{"formula": "Na₃LiRe₄O₁₆", "sg": "#10", "xc": "HSE06", "net moment [μB/formula unit]": 0.00}
{"formula": "ReFeGe", "sg": "#194", "xc": "WC", "remark": "another spin order may be lower", "net magnetic moment per formula unit [μB]": 2.01}
{"formula": "HgZnGeS₄", "sg": "#112", "xc": "HSE06", "net moment [μB/formula unit]": 0.00}
{"formula": "LuTiSi", "sg": "#129", "xc": "r2SCAN", "total magnetic moment [μB/formula unit]": 0.50}
{"formula": "Ni₄PbO₈", "sg": "#166", "xc": "r2SCAN", "remark": "another spin order may be lower", "total magnetic moment per formula unit [μB]": 2.00}
{"formula": "Zr₆N₇", "sg": "#146", "xc": "r2SCAN", "magnetic moment per formula unit [μB]": 0.00}
{"formula": "Cs2SnBr2F4", "sg": "I4/mmm", "xc": "r2SCAN", "magnetic moment [μB/formula unit]": 0.00}
{"formula": "CoC₆H₂O₄N₂·4H₂O", "sg": "#2", "xc": "r²SCAN+rVV10", "magnetic moment [μB per formula unit]": 0.00}